Calculated properties

formula, space group, functional, remark, ΔE_mix vs. C2/m IrCuO3 and C2/m IrCuS3 [meV per atom]
Ir2Cu2S3O3, Cm, PBEsol, doubtful: the cell and its end members may not have kept one structure, 92.13